Computed values

Task: estimate the r2SCAN+U+rVV10 result for Co5FeO12 in C2/m, no. 12.
Answer: magnetic moment per atom 0.17 μB/atom

Task: estimate the r2SCAN shifted to the HSE06 gap result for Na2Ag3F8 in P-1, no. 2.
Answer: lowest photon energy with direct absorption coefficient α_dir ≥ 1 μm⁻¹ 2.80 eV, calculated absorption onset relative to the band gap 0.08 eV, lowest photon energy with direct absorption coefficient α_dir ≥ 10 μm⁻¹ 3.03 eV, linear absorption coefficient (direct transitions, 589 nm) 0.00 per μm and theoretical maximum power conversion efficiency of a 0.5 μm thick solar cell from direct absorption 6.5 %